First-principles data

Task: estimate the HSE06 hybrid DFT result for rhombohedral CuSn2Sb in R3m.
Answer: volume of the conventional unit cell (hexagonal axes) 293.0 Å³ and number of atoms in the cell 12

Task: estimate the r2SCAN meta-GGA result for rhombohedral cesium strontium fluoride in R-3.
Answer: unit-cell volume (hexagonal axes, 30 atoms) 714.0 Å³ and volume per atom 23.80 Å³

Q: What does PW91 give for trigonal Hg2AsI in P3m1?
A: The volume of the unit cell (Z = 1) is 124.8 Å³ and the volume per atom is 31.19 Å³.

Task: estimate the MACE-MPA-0 (machine-learned potential) result for orthorhombic Ba4Y4SbAs3 in Amm2.
Answer: unit-cell volume 797.3 Å³ and number of formula units Z 2